Calculated properties

Crystal, Symmetry, Functional, Result
VTe₄, #15, r2SCAN+D3(BJ), unit cell volume (Z = 8) 1157 Å³; volume per atom 28.93 Å³
AgCrF₃, #15, r2SCAN+U, unit cell volume (20 atoms) 268.6 Å³; volume per atom 13.43 Å³
Cs₄HCl₂Br, #10, r2SCAN+D4, unit cell volume (Z = 1) 338.7 Å³
tetragonal tungsten disilicide, #139, r2SCAN meta-GGA, unit cell volume 80.52 Å³; number of formula units Z 2
Ac₂CCl₂, #166, r2SCAN+D4, "unit cell volume (hexagonal axes, Z = 3) 429.3 Å³"
AgAu₅Sn₂, #139, PET-MAD-S 1.6 (machine-learned potential), unit cell volume 306.5 Å³; number of atoms in the cell 16
Nb4C5, I4/m, DFT (PBE), unit cell volume (18 atoms) 218.7 Å³; volume per atom 12.15 Å³
Cs₄Cd₂PbSn, #38, r2SCAN meta-GGA, unit cell volume 758.6 Å³; number of atoms in the cell 16